Crystal; Space group; Method; RPA stabilisation of the most favourable antiparallel state with respect to the ferromagnet [meV per magnetic atom]
SrCu2Ni2F12; Pn-3, cubic; derived from the RPA on the spins' coupling (on r²SCAN+U's orbitals); 173